Compound; Space group; Method; Result; observed
barium titanium oxide BaTiO3; P6_3mc, no. 186; r2SCAN meta-GGA; "crystal density 5.67 g/cm³; energy of cohesion 6.43 eV atom⁻¹"; BaTiO3 (phase not stated): density = 6.017 g/cm³ (annealed commercial powder, X-ray diffraction)
potassium molybdenum oxide K3MoO3; R-3, no. 148; r2SCAN meta-GGA; "crystal density 3.09 g/cm³; energy relative to the most stable decomposition products 10 meV atom⁻¹; energy of cohesion 4.12 eV atom⁻¹"; -
lutetium telluride LuTe; P-6m2, no. 187; r2SCAN meta-GGA; "crystal density 9.09 g/cm³; energy of cohesion 4.60 eV atom⁻¹; D(EF) 0.38 per eV per atom"; -
NbCrNi2Sn2; P63/mmc; r2SCAN meta-GGA; "crystal density 8.83 g/cm³; energy of cohesion 4.41 eV atom⁻¹; D(EF) 0.46 per eV per atom"; -